According to vdW-DF3-opt1, W2Mo2Ge3Si5 (P4mm) has a volume of the unit cell of 168.8 Å³ and a number of formula units Z of 1. According to r2SCAN+D3(BJ)-ATM, BaSrTiRuO6 (F-43m) has a volume of the unit cell of 493.1 Å³, a number of formula units Z of 4 and a volume per atom of 12.33 Å³. At the DFT (PBEsol) level, Ga3AlP4 (Cm) shows a volume of the unit cell (16 atoms) of 326.0 Å³. At the r2SCAN meta-GGA level, ScCdSi (P-6m2) shows a volume of the unit cell of 113.0 Å³ and a number of atoms in the cell of 6. At the r2SCAN+U level, BaMnO3 (P6_3mc) shows a volume of the unit cell of 136.9 Å³ and a number of formula units Z of 2. According to DFT (PBEsol), LiBiSb2 (P4/mmm) has a volume of the unit cell (4 atoms) of 104.0 Å³. At the PET-OMat-S+D3(BJ) (machine-learned potential) level, Al3InN4 (P-43m) shows a volume of the unit cell (8 atoms) of 92.79 Å³. According to PET-OMAD-S (machine-learned potential), monoclinic Sc2O3 has a volume of the unit cell (30 atoms) of 327.5 Å³ and a volume per atom of 10.92 Å³. According to r2SCAN meta-GGA, Mo3Ag2Si5 (P4/nmm) has a volume of the unit cell of 1144 Å³ and a number of formula units Z of 8. At the r2SCAN+U level, Sr2Ti2AsF5 (P4/nmm) shows a volume of the unit cell of 340.6 Å³, a number of formula units Z of 2 and a volume per atom of 17.03 Å³. According to r2SCAN meta-GGA, LaPtSbO6 (P312) has a volume of the unit cell of 125.6 Å³, a number of formula units Z of 1 and a volume per atom of 13.95 Å³. According to r2SCAN meta-GGA, HgF2·H2O (P2_1/c) has a volume of the unit cell (48 atoms) of 526.1 Å³. At the PET-OMat-S (machine-learned potential) level, CoAl (Pmmn) shows a volume of the unit cell of 49.13 Å³ and a number of atoms in the cell of 4. According to r2SCAN meta-GGA, Mg5FeRh6 (P4/mmm) has a volume of the unit cell of 174.0 Å³, a number of atoms in the cell of 12 and a volume per atom of 14.50 Å³. According to MACE-MPA-0 (machine-learned potential), Nb8Ni3Pt (I4mm) has a volume of the unit cell (24 atoms) of 388.6 Å³. At the r2SCAN meta-GGA level, RuPt (I4_1/amd) shows a volume of the unit cell (Z = 4) of 114.7 Å³ and a volume per atom of 14.34 Å³. At the SevenNet-l3i5 (machine-learned potential) level, Ta4TiAl3 (Fmmm) shows a volume of the unit cell (32 atoms) of 547.5 Å³. According to r2SCAN+rVV10, Sc2OsAu (Fm-3m) has a volume of the unit cell (16 atoms) of 279.8 Å³. At the DFT (PBEsol) level, Pd3PtSi4 (Pm) shows a volume of the unit cell of 117.0 Å³ and a number of atoms in the cell of 8. At the r2SCAN+rVV10 level, BaAuAs (P6_3/mmc) shows a volume of the unit cell of 162.2 Å³ and a number of formula units Z of 2. According to r2SCAN meta-GGA, Cu2Au7Ga2 (C2/m) has a volume of the unit cell (22 atoms) of 368.3 Å³. According to r2SCAN meta-GGA, TlIr(PO4)2 (C2/m) has a volume of the unit cell of 343.4 Å³ and a number of formula units Z of 2. According to r2SCAN meta-GGA, Dy2RuCd2 (I4/mmm) has a volume of the unit cell of 224.0 Å³, a number of formula units Z of 2 and a volume per atom of 22.40 Å³. According to AM05, Ti5TaAl2C4 (P-3m1) has a volume of the unit cell of 150.9 Å³ and a number of atoms in the cell of 12. At the mBEEF level, Na5CuN2 (I4/mmm) shows a volume of the unit cell (Z = 2) of 360.0 Å³ and a volume per atom of 22.50 Å³. According to DFT (PBE), HfV2C2Si (P3m1) has a volume of the unit cell (Z = 1) of 73.08 Å³ and a volume per atom of 12.18 Å³. At the r2SCAN meta-GGA level, Li8Sr (Fm-3m) shows a volume of the unit cell of 919.8 Å³, a number of formula units Z of 4 and a volume per atom of 25.55 Å³. At the r2SCAN meta-GGA level, CsBe2BO3F2 (R32) shows a volume of the unit cell (hexagonal axes, 27 atoms) of 367.7 Å³. At the MACE-MPA-0 (machine-learned potential) level, Ba3O2S (P-3m1) shows a volume of the unit cell (6 atoms) of 152.1 Å³. At the SevenNet-0 (machine-learned potential) level, CaO shows a volume of the unit cell of 113.3 Å³ and a number of formula units Z of 4. According to r2SCAN meta-GGA, CaRhPtGe2 (I-4m2) has a volume of the unit cell (Z = 2) of 181.1 Å³ and a volume per atom of 18.11 Å³. At the EAM (force field) level, TiAgAl2 (I-4m2) shows a volume of the unit cell (8 atoms) of 138.7 Å³.